Crystal; Symmetry; Method; Remark; Result
ordered Hf0.5Ti0.5F3; Fm-3m, #225; SevenNet-l3i5 (machine-learned potential); -; "unit cell volume (32 atoms) 563.0 Å³; volume per atom 17.59 Å³"
Mn2PtNi; Cmmm, #65; SevenNet-0 (machine-learned potential); doubtful: it relaxed to a cell whose proportions differ from the given one's by over 8%; "unit cell volume 111.2 Å³; number of formula units Z 2"
Ca2LuRuO6; C2/m, #12; SevenNet-0 (machine-learned potential); -; "unit cell volume 258.3 Å³; number of atoms in the cell 20; volume per atom 12.92 Å³"
TaCu3Al2; P6_3/mmc, #194; SOGGA11; -; "unit cell volume 175.8 Å³; number of formula units Z 2"
ordered Si0.5Ge0.5O2; I4_1md, #109; rigid-ion Morse (force field); -; conventional cell volume (24 atoms) 213.5 Å³
cubic AlLaO3; Pm-3m; GGA-PBEsol; -; volume of the conventional unit cell (Z = 1) 53.65 Å³
Hf2FeAl3; P6_3/mmc, #194; r²SCAN; -; "cell volume 196.3 Å³; number of atoms in the cell 12; volume per atom 16.36 Å³"
NbMo5; Cmmm, #65; r²SCAN; -; "unit cell volume 192.0 Å³; number of atoms in the cell 12"
TiTa2NbMo4; R-3m, #166; GGA-PBEsol; -; unit cell volume (hexagonal axes, 24 atoms) 385.5 Å³
Mo6AlSi; Pm-3, #200; HSE03; -; unit cell volume (Z = 1) 117.1 Å³
wurtzite GaN; P63mc; GGA-PBE; -; unit cell volume (4 atoms) 48.60 Å³
CsTl2Br2Cl; I4/mmm; r²SCAN; -; "unit cell volume 469.9 Å³; number of atoms in the cell 12"
InSb-I; -; r²SCAN; -; "conventional cell volume (Z = 4) 282.0 Å³; volume per atom 35.25 Å³"
double perovskite Ca2GaTaO6; -; r²SCAN; -; volume of the unit cell (20 atoms) 229.4 Å³
LaAgOSe; P4/nmm; r²SCAN; -; cell volume V (Z = 2) 160.6 Å³
Y2AlGe3; Pnma, #62; r²SCAN; -; unit cell volume (24 atoms) 506.6 Å³
Ag3BiSe4; C2/m; HSE; -; "conventional cell volume (16 atoms) 377.0 Å³; volume per atom 23.56 Å³"
Rb2AgBiBr6; Fm-3m, #225; r2SCAN+rVV10; -; "unit cell volume 1399 Å³; number of formula units Z 4"
TaMoSe; P4/nmm, #129; r2SCAN+D4; -; "unit cell volume 111.0 Å³; number of atoms in the cell 6"
chalcopyrite CuGaTe2; I-42d; PET-OMAD-S (machine-learned potential); -; unit-cell volume (Z = 4) 430.8 Å³
ordered Hg0.5Zn0.5PbSe0.5Te1.5; Pmm2, #25; HSE; -; "unit cell volume 300.6 Å³; number of atoms in the cell 8; volume per atom 37.57 Å³"
Li2Ni3P3; P4/nmm; r²SCAN; -; cell volume (Z = 2) 207.0 Å³
V2Pd; P4/nmm, #129; r²SCAN; -; conventional cell volume (Z = 2) 82.82 Å³
rhombohedral CsGeBr3; -; GGA-PBEsol; -; conventional cell volume (hexagonal axes, Z = 3) 495.2 Å³
Cs4BiCu6SbF22; Cm; r2SCAN+U; -; "volume of the conventional unit cell 1153 Å³; number of atoms in the cell 68; volume per atom 16.96 Å³"
HfPt6Si4; P-6m2; PET-OMat-S (machine-learned potential); -; "cell volume 171.1 Å³; number of atoms in the cell 11"
Ta4AsP3; Cm, #8; PET-OMat-S (machine-learned potential); -; "unit cell volume 261.1 Å³; number of formula units Z 2"
Cs2AgBr7; I4/mmm; DFT-LDA; -; "volume of the conventional unit cell 654.8 Å³; number of formula units Z 2"
Ti3Pd3GeSi2; P-62m; GGA-PBE; -; volume of the conventional unit cell (Z = 1) 138.1 Å³
SrHfPtAu2; P21/m; r²SCAN; -; "unit cell volume 1764 Å³; number of atoms in the cell 80"
Ag5Pt5Sn2; Pmmm; r²SCAN; -; "volume of the unit cell (12 atoms) 204.7 Å³; volume per atom 17.06 Å³"
K5USe5; C2/m; r2SCAN+rVV10; -; volume of the conventional unit cell (22 atoms) 755.5 Å³